Formula, Space group, Method, Reflectance at a wavelength of 450 nm [%], Reflectance at a wavelength of 550 nm [%], Reflectance at a wavelength of 633 nm [%], Reflectance at a wavelength of 650 nm [%]
La2Pt6SiB, I4mm, DFT-r2SCAN, 51, 50, 63, 64
Hf2RuSi2, Immm, DFT-r2SCAN, 43, 52, 55, 56